Computed values

Within r2SCAN meta-GGA, Mg3PtAl3Ge2 (P-62m, #189) is found to have an electronic density of states near the Fermi level (within about 0.2 eV) of 0.202 states/eV per atom.
Mo4SiCN2 (Pmm2, #25) was studied in optB88-vdW, where its electronic density of states near the Fermi level (within about 0.2 eV) equals 0.432 states/eV per atom.
L12 YAl3 was studied in DFT-LDA, where its electronic density of states near the Fermi level (within about 0.2 eV) equals 0.293 states/eV per atom and its average v_F equals 8.323 10⁵ m/s.
Within DFT (PBEsol), Ta3W2Co (P4/mmm, #123) is found to have an electronic density of states near the Fermi level (within about 0.2 eV) of 0.844 states/eV per atom, a VRH shear modulus G of 80.66 GPa, a VRH-averaged elastic modulus E of 218.8 GPa, an elastic constant C11 of 376.6 GPa, an elastic constant C12 of 217.4 GPa and an elastic constant C13 of 173.0 GPa.
A (110) film of ZrNi2Ga (about 8 Å thick) was studied in HSE06 hybrid DFT, where its electronic density of states near the Fermi level (within about 0.2 eV) equals 0.366 states/eV per atom.
a (010)-oriented La2CoPtGe4 surface (Amm2, #38) (8.6 Å thin film) was studied in HSE06 hybrid DFT, where its electronic density of states near the Fermi level (within about 0.2 eV) equals 0.426 states/eV per atom.
Within DFT-LDA, a two-dimensional crystal of TaSSe is found to have an electronic density of states near the Fermi level (within about 0.2 eV) of 0.812 states/eV per atom.
Within DFT-LDA, Ba2SrAu (P4/mmm, #123) is found to have an electronic density of states near the Fermi level (within about 0.2 eV) of 0.854 states/eV per atom, an average v_F of 3.417 10⁵ m/s, an isotropically averaged Drude plasma energy of 3.064 eV, a Drude ħω_p (ab-plane component) of 3.257 eV, a c-axis Drude plasma frequency of 2.636 eV and a product of resistivity and electron mean free path, averaged over directions of 22.82 10⁻¹⁶ Ω m².
Within DFT (PBEsol), Cu3Sn (P6_3/mmc, #194) (biaxial ε_∥ = +1.2%, (11-20) plane) (remark: doubtful) is found to have an electronic density of states near the Fermi level (within about 0.2 eV) of 0.287 states/eV per atom.
Within HSE06 hybrid DFT, Ru2NiAl3 (P-3m1, #164) is found to have an electronic density of states near the Fermi level (within about 0.2 eV) of 0.182 states/eV per atom.
a (110)-oriented MgZr2Pt surface (P4mm, #99) (4.7 Å thin film) was studied in DFT (PBEsol), where its electronic density of states near the Fermi level (within about 0.2 eV) equals 1.182 states/eV per atom.
V6NO (R-3, #148) was studied in vdW-DF-cx, where its electronic density of states near the Fermi level (within about 0.2 eV) equals 0.846 states/eV per atom.
Within DFT (PBEsol), MnSn (P2_13, #198) is found to have an electronic density of states near the Fermi level (within about 0.2 eV) of 0.554 states/eV per atom, a spin polarisation of the electronic states near the Fermi level of -32.09 % and a largest on-site spin moment of 2.408 μ_B.
Within PBEsol+D3, SrAg2Si2 (I4/mmm, #139) is found to have an electronic density of states near the Fermi level (within about 0.2 eV) of 0.298 states/eV per atom.
a (11-20)-oriented ScAgGe surface (P-6m2, #187) (8.6 Å thin film) was studied in optPBE-vdW, where its electronic density of states near the Fermi level (within about 0.2 eV) equals 0.594 states/eV per atom.
a (101)-oriented Ti2VGe2 surface (P4/mbm, #127) (9.3 Å thin film) was studied in DFT (PBEsol), where its electronic density of states near the Fermi level (within about 0.2 eV) equals 0.780 states/eV per atom.
a (0001)-oriented Ir2CoAl4 surface (R-3m, #166) (13.3 Å thin film) was studied in r2SCAN meta-GGA, where its electronic density of states near the Fermi level (within about 0.2 eV) equals 0.506 states/eV per atom.
Within MS-PBEl, LuLiSn2 (P4/nmm) is found to have an electronic density of states near the Fermi level (within about 0.2 eV) of 0.501 states/eV per atom.
Within DFT-LDA, CrFe3Te4 (P-43m, #215) (biaxial ε_∥ = -2%, (001) plane) is found to have an electronic density of states near the Fermi level (within about 0.2 eV) of 1.472 states/eV per atom, a spin polarisation of the electronic states near the Fermi level of -37.14 % and a largest on-site spin moment of 2.286 μ_B.
Within rev-vdW-DF2, Mo2ZrN (Cmmm) (on the lattice of Hf2ZrN) is found to have an electronic density of states near the Fermi level (within about 0.2 eV) of 1.017 states/eV per atom and an average v_F of 2.824 10⁵ m/s.
Within r2SCAN meta-GGA, a (101)-oriented Zr4Cu3 surface (I4/mmm, #139) (12.7 Å thin film) is found to have an electronic density of states near the Fermi level (within about 0.2 eV) of 0.771 states/eV per atom.
In3SbTe2 (Immm, #71) (pressurized to 0.5 GPa) was studied in HSE06 hybrid DFT, where its electronic density of states near the Fermi level (within about 0.2 eV) equals 0.253 states/eV per atom.
PdCu4 (C2/m, #12) was studied in r2SCAN meta-GGA, where its electronic density of states near the Fermi level (within about 0.2 eV) equals 0.306 states/eV per atom.
AgCuAl (P-3m1, #164) (in the unit cell of PtCuAl) was studied in rVV10, where its electronic density of states near the Fermi level (within about 0.2 eV) equals 0.215 states/eV per atom.
Within HSE06 hybrid DFT, a (110)-oriented Ba5Ga2Bi5 surface (C2/m, #12) (4.5 Å thin film) is found to have an electronic density of states near the Fermi level (within about 0.2 eV) of 0.369 states/eV per atom.
Within TPSS, Rh (Fm-3m) (+2% biaxial strain in the (110) plane, other dimensions held) is found to have an electronic density of states near the Fermi level (within about 0.2 eV) of 1.420 states/eV per atom, an average v_F of 5.677 10⁵ m/s, a strain energy E_s of 22.29 meV/atom and an average of the two in-plane principal stresses (tension taken as positive) of 12.30 GPa.
Within HISS, CuTe2 (Pnnm, #58) is found to have an electronic density of states near the Fermi level (within about 0.2 eV) of 0.428 states/eV per atom.
Mg2YSnN (P4/mmm) was studied in optB88-vdW, where its electronic density of states near the Fermi level (within about 0.2 eV) equals 0.101 states/eV per atom.
Within HSE06 hybrid DFT, Pt2Cd3 (P-3m1, #164) is found to have an electronic density of states near the Fermi level (within about 0.2 eV) of 0.305 states/eV per atom, a VRH shear modulus G of 27.33 GPa, a VRH-averaged elastic modulus E of 75.56 GPa, an elastic constant C11 of 141.2 GPa, an elastic constant C12 of 98.87 GPa and an elastic constant C13 of 68.61 GPa.
La3RhPd2Ga3 (P-62m) was studied in r2SCAN meta-GGA, where its electronic density of states near the Fermi level (within about 0.2 eV) equals 0.541 states/eV per atom.
Au4InSb3 (Cmmm, #65) (biaxial ε_∥ = +1.5%, (010) plane) was studied in DFT-LDA, where its electronic density of states near the Fermi level (within about 0.2 eV) equals 0.451 states/eV per atom.
Within WC, NaMgLaAg (F-43m, #216) is found to have an electronic density of states near the Fermi level (within about 0.2 eV) of 0.958 states/eV per atom and an average v_F of 3.171 10⁵ m/s.